Calculated properties

1. BeNiHfS4 (P4122): r²SCAN+rVV10 volume of the unit cell (Z = 4) 485.5 Å³, volume per atom 17.34 Å³
2. Sn2S3 (tin sesquisulfide) (C2/m): BEEF-vdW unit cell volume 254.8 Å³, number of atoms in the cell 10